Calculated properties

Cd3Ga on amorphous Al2O3 / r2SCAN with HSE06 band edges (remark: a learned potential made the glass; doubtful) / p-type SBH 4.523 eV
NiGe(101) [Pnma] on top of CsPbCl3(110) [Pm-3m] / r2SCAN+rVV10 with HSE06 band edges (remark: this method failed a lab check: a barrier's change between two metals on one substrate) / p-type SBH 1.01 eV
a-Hf0.8Si0.2O1.22N0.52/GaN gate stack / r2SCAN with hybrid band edges (remark: a learned potential made the glass) / hole barrier from the semiconductor into the insulator 0.124 eV
amorphous Si0.6Mg0.4O1.6 on GaN / r2SCAN with hybrid band edges (remark: a learned potential made the glass) / hole barrier from the semiconductor into the insulator 1.236 eV
TiTe2/single-layer BiOI / r2SCAN+rVV10 with HSE06 band edges (remark: this method failed a lab check: a barrier's change between two contacts, against spectra) / p-type SBH 1.841 eV
a-Sn0.7La0.3O1.85/4H-SiC gate stack / r2SCAN with hybrid band edges (remark: a learned potential made the glass) / hole barrier from the semiconductor into the insulator 2.106 eV
crystalline Nb3Al on an a-Al2O3 substrate / r2SCAN with HSE06 band edges (remark: a learned potential made the glass; doubtful) / p-type SBH 4.551 eV
Y3Au2 on an InAlAs2(001) substrate / r2SCAN with HSE06 band edges (remark: this method failed its lab check) / p-type SBH 1.15 eV
BaRu on an a-Al2O3 substrate / r2SCAN with HSE06 band edges (remark: a learned potential made the glass; doubtful) / p-type SBH 5.05 eV
crystalline Ca on an a-HfO2 substrate / r2SCAN with HSE06 band edges (remark: a learned potential made the glass; doubtful) / p-type SBH 4.625 eV
HfPt on amorphous HfO2 / r2SCAN with HSE06 band edges (remark: a learned potential made the glass; doubtful) / p-type SBH 4.28 eV
monolayer BiOI on Ti(0001) / r2SCAN+rVV10 with HSE06 band edges (remark: this method failed a lab check: a barrier's change between two contacts, against spectra) / p-type SBH 2.68 eV
Nb3Al on an a-HfSiO4 substrate / r2SCAN with HSE06 band edges (remark: a learned potential made the glass; doubtful) / p-type SBH 4.799 eV
AlCd on an a-HfO2 substrate / r2SCAN with HSE06 band edges (remark: a learned potential made the glass; doubtful) / p-type SBH 4.414 eV